In2Ga3N5 (Pna21)
functional: r2SCAN meta-GGA
total spin moment per formula unit: 0.00 μB

tetragonal Mn2Co2RhSb (P4/nmm, no. 129)
functional: r2SCAN meta-GGA
total spin moment: 10.01 μB/formula unit

hexagonal chromium diphosphide (P6/mmm, no. 191)
functional: DFT (PBEsol)
remark: not the ground state
magnetic moment: 2.05 μB/formula unit

monoclinic Co2(SeO3)Cl2 (P2_1/m, no. 11)
functional: r2SCAN+U+rVV10
M_tot: 0.00 μB per formula unit

rhombohedral Fe5Si2S (R-3m, no. 166)
functional: r2SCAN meta-GGA
net magnetic moment: 1.25 μB per formula unit

orthorhombic Y2Ni3 (Cmce, no. 64)
functional: r2SCAN meta-GGA
magnetic moment: 0.00 μB/formula unit

hexagonal CoCu (P-6m2, no. 187)
functional: revTPSS
magnetic moment: 1.59 μB per formula unit

trigonal Ni3Co2Cu (P-3m1, no. 164)
functional: WC
total spin moment: 5.17 μB per formula unit